First-principles data

At the PET-OMAD-S (machine-learned potential) level, hexagonal Cd$_{3}$AgLa$_{2}$ (P-6m2, hexagonal) shows a cell volume (Z = 1) of 147.5 Å³. At the PBEsol level, cubic tungsten disilicide (Fm-3m, cubic) shows a volume of the unit cell (12 atoms) of 199.5 Å³. According to PET-OMAD-S (machine-learned potential), trigonal MoWN$_{2}$ (P-3m1, trigonal) has a cell volume of 39.54 Å³, a number of formula units Z of 1 and a volume per atom of 9.884 Å³. According to r2SCAN, K4SeTe (P4/mmm) has a cell volume V of 249.9 Å³ and a number of atoms in the cell of 6. At the r2SCAN+rVV10 level, triclinic C$_{15}$H$_{11}$AgCl$_{3}$N$_{5}$O$_{3}$ (P-1, triclinic) shows a unit cell volume (Z = 2) of 844.4 Å³. At the PBEsol level, monoclinic Zr$_{5}$VC$_{6}$ (C2/m, monoclinic) shows a volume of the unit cell (24 atoms) of 289.8 Å³. At the HSE06 level, Mn3PdAs (P-4m2) shows a cell volume V of 106.9 Å³ and a number of formula units Z of 1. At the PBEsol level, HfNi2Rh (P4/mmm) shows a cell volume of 53.08 Å³ and a number of formula units Z of 1. According to PET-OMat-S (machine-learned potential), Co7Al (Fm-3m) has a conventional cell volume (Z = 4) of 354.2 Å³. At the MACE-MPA-0 (machine-learned potential) level, rhombohedral CuLaSe$_{2}$ (R-3m, rhombohedral) shows a unit-cell volume (hexagonal axes, Z = 3) of 412.7 Å³ and a volume per atom of 34.39 Å³. According to PET-OMAD-S+D3(BJ) (machine-learned potential), orthorhombic Ag$_{2}$LiKI$_{4}$ (I222, orthorhombic) has a volume of the conventional unit cell of 482.8 Å³ and a number of atoms in the cell of 16. According to r2SCAN, orthorhombic CoFeTi$_{6}$ (Amm2, orthorhombic) has a cell volume of 248.6 Å³ and a number of atoms in the cell of 16.